DFT-r2SCAN predicts that ThAu2P2 (I4_1/amd, tetragonal) has a volume of the conventional unit cell (20 atoms) of 440.0 Å³.